Computed values

Formula  Symmetry  Theory  Hill shear modulus [GPa]  E_Hill [GPa]  C11 [GPa]  C12 [GPa]  C13 [GPa]  C33 [GPa]
Al3P2As  P3m1  PET-OMAD-S (machine-learned potential)  40.10  102.7  140.3  52.10  42.14  147.6